Within r²SCAN, the La-Y pair (La(Hf)–Y(Hf)) in monoclinic HfO₂ [No. 14] is found to have a binding energy (positive if they attract) (La_Hf(-1) + Y_Hf(-1) → La_Hf–Y_Hf(-2)) of -0.15 eV.
Within r²SCAN, Ti on Hf's site next to interstitial H in HfSiO4 [I41/amd] is found to have a binding energy (positive if they attract) (Ti_Hf(0) + H_i(+1) → Ti_Hf–H_i(+1)) of 0.24 eV, a binding energy (positive if they attract) (Ti_Hf(-1) + H_i(+1) → Ti_Hf–H_i(0)) of 0.71 eV, a binding energy (positive if they attract) (Ti_Hf(-1) + H_i(-1) → Ti_Hf–H_i(-2)) of -0.27 eV and a binding energy (positive if they attract) (Ti_Hf(-2) + H_i(-1) → Ti_Hf–H_i(-3)) of -0.43 eV.
As on Ge's site next to interstitial H in diamond-cubic Ge [Fd-3m] was studied in r²SCAN, where its binding energy (positive if they attract) (As_Ge(+1) + H_i(-1) → As_Ge–H_i(0)) equals 0.87 eV.
Within r²SCAN, a gallium–oxygen divacancy (V(Ga)–V(O)) in Ga1 In1 O4 Zn1 [No. 10] (ordered mixed crystal) (remark: v_Ga(-2) can rearrange into a lower defect; v_Ga can rearrange into a lower defect) is found to have a binding energy (positive if they attract) (v_Ga(-2) + v_O(+2) → v_Ga–v_O(0)) of 2.73 eV.